Computed values

AgSbSBr₂ [Cmcm, #63] | r2SCAN+rVV10 | c-axis hole mass mh,c: 0.70 m0 | b-axis hole effective mass: 0.72 m0 | mh* (∥ a): 3.1 m0
BiRh3O6 [Cmmm] | r²SCAN | theoretical Eg (with SOC): 0.00 eV
PdAg₄Zn₁₅ [P4/mmm, #123] | r²SCAN | ρλ product along the least favorable axis: 10.8 ×10⁻¹⁶ Ω m²
PbRuTeO₆ [P312, #149], external pressure of 5 GPa | MACE-MPA-0 (machine-learned potential) (remark: without LO-TO splitting) | highest Γ-point phonon frequency: 592 cm-1
Dy₂O₃ (110) [Ia3̄] covered by LaOBr (001) [P4/nmm] | r2SCAN+rVV10 with HSE06 band edges (remark: 4f levels left out) | valence-band edge of the film above that of the substrate: -1.84 eV | conduction-band edge of the film above that of the substrate: -2.31 eV
SrPd4B [Pnma] | r²SCAN | resistivity at 300 K with current parallel to a: 12 micro-ohm cm | b-axis resistivity at 300 K: 25 micro-ohm cm | electrical resistivity along the c axis at 300 K: 36 micro-ohm cm
CaBi₂O₄ [Cm, #8] | HSE | theoretical minimum direct band gap: 2.95 eV | theoretical Eg (with SOC): 2.13 eV | theoretical smallest same-k valence-to-conduction gap with SOC: 2.39 eV
Cu₃VSeS₃ (101̄1) surface [R3m, #160], terminated by a half-occupied layer of Cu over 2 S and, on the other side, terminated by a half-occupied layer of Cu over Se | r²SCAN | average surface energy of the two slab faces: 0.55 J/m2 | energy separation of unfilled surface states below the conduction-band bottom: 0.25 eV | mean tensile surface stress τ (in-plane average): 0.1 N/m
C₉H₉NO₃S [P1̄, #2] | r2SCAN+rVV10 | ΔE(VB1–VB2): 0.00 eV
Ru₂SnGe [P4/mmm, #123] | r²SCAN | N(EF): 0.19 per eV per atom
Dy₂TeS₂ [Immm, #71] | HSE (remark: 4f levels left out) | theoretical Eg: 2.54 eV
Mg₁₄CrVO₁₆ [P4/mmm, #123] | r2SCAN+U | volume: 9.4 Å³/atom
La₂Ti₂O₅Se₂ [C2/m, #12] | r2SCAN + SOC (remark: The undoped crystal's own electrons and holes change the coefficient by 10 μV/K or more up to 10¹⁸ per cm³ at 900 K, and the second set's often at heavier doping and lower temperature too. Those values hang on the gap, and on giving electrons and holes the same relaxation time. r2SCAN usually makes a gap too narrow. HSE06 gives these bands a gap of 1.50 eV) | undoped conductivity σ divided by scattering time τ at 600 K: 0.0023 ×10¹⁸ per Ω m s | undoped conductivity σ divided by scattering time τ at 900 K: 0.050 ×10¹⁸ per Ω m s
Hf₂VPt [P4/mmm, #123] | rev-vdW-DF2 | volume: 17.6 Å³/atom
Sr₅Ge₃/Ge (111) | r2SCAN with HSE06 band edges | n-SBH: 0.694 eV | p-SBH: -0.0413 eV
CdZn₅S₅Se [Cm, #8], V_Zn[0] (site 4 of 5), pure-element reservoirs, 36-atom supercell | SevenNet-l3i5 (machine-learned potential) | defect formation enthalpy ΔHf: 3.65 eV